Computed values

NaTi2(PO4)3 in R-3c | r2SCAN | maximum polar-mode LO frequency ωLO 1247 1/cm